When the 119Sn Mössbauer spectrum of Y3Rh2Sn4 (space group C2/m) is calculated with r²SCAN, the average isomer shift relative to CaSnO₃ or SnO₂ is 1.82 mm/s.

When 119Sn Mössbauer spectroscopy of Ti₃Au₄Sn₄ (space group I4̄2m) is calculated with r²SCAN, the average isomer shift relative to CaSnO₃ or SnO₂ is 1.69 mm/s.

When 119Sn Mössbauer spectroscopy of YPd₁₅Sn₄ (space group P4/mmm) is calculated with r²SCAN, the average isomer shift relative to CaSnO₃ or SnO₂ is 1.72 mm/s.

When 119Sn Mössbauer spectroscopy of FeTi₃Sn₂(PO₄)₆ (space group P1) is calculated with r²SCAN, the average isomer shift relative to CaSnO₃ or SnO₂ is 3.72 mm/s.

When 119Sn Mössbauer spectroscopy of In₃Ga₂Sn₃ (space group P1̄) is calculated with r²SCAN, the average isomer shift relative to CaSnO₃ or SnO₂ is 2.58 mm/s.

We ran r²SCAN on 119Sn Mössbauer spectroscopy of MnCo₄Sn₆ (space group Cm) and found that its average isomer shift relative to CaSnO₃ or SnO₂ is 1.92 mm/s.

When 119Sn Mössbauer spectroscopy of La₃Ir₂Sn₇ (space group Cmmm) is calculated with r²SCAN, the average isomer shift relative to CaSnO₃ or SnO₂ is 1.99 mm/s.